DFT results

Crystal  Symmetry  Case  Functional  Median free path (heat carriers) [nm]  Median speed (heat carriers) [km/s]  Median lifetime (heat carriers) [ps]
barysilite (Pb<sub>8</sub>MnSi<sub>6</sub>O<sub>21</sub>)  -  at 300 K  r2SCAN+U  7.7  1.6  3.9
Bi2 Ir2 Nb1 Sc1  Pmn2<sub>1</sub>  at 600 K  r²SCAN  34  2.1  16
As1 P1 Sn1 Zn1  I2<sub>1</sub>2<sub>1</sub>2<sub>1</sub>  at 600 K  r²SCAN  290  2.6  110
AlVMoO7  Pnma  at 600 K  r²SCAN  2.5  3.1  0.74
O4 Sn1 Sr2  Pbam  at 300 K  r²SCAN  54  3.0  16
B7 Cl1 Fe3 O13  R3c  at 300 K  r2SCAN+U  110  4.4  21
Cd1 Cu2 Se3 Sn1 Te1  Cm  at 300 K  r2SCAN+rVV10  130  1.9  61
Mn1 O5 Se1  C2/c  at 600 K  r2SCAN+U  12  3.4  3.1
Al2 In1 Sb3  Cc  at 300 K  r2SCAN+rVV10  510  2.2  230
Co1 O3 Rb2  Cmce  at 300 K  r2SCAN+U  26  2.0  8.8
Cu1 Hf1 S4 Y1  Imma  at 300 K  r²SCAN  58  2.3  21
MgZrO3  R-3  at 600 K  r²SCAN  23  3.9  4.8
Co1 Si1 V1  F-43m  at 600 K  r²SCAN  28  4.0  6.9
Co1 Mn2 Sn1  Imm2  at 600 K  r²SCAN  4.9  2.8  1.6
2H-WTe<sub>2</sub>  P6<sub>3</sub>/mmc  at 300 K  r2SCAN+rVV10  120  2.1  47
enargite Cu<sub>3</sub>AsS<sub>4</sub>  -  at 300 K  r²SCAN  100  2.5  32